Simulation summary

DFT-r2SCAN predicts that La2Ge3 in P-1 has a magnetic moment of 0.00 μB per formula unit.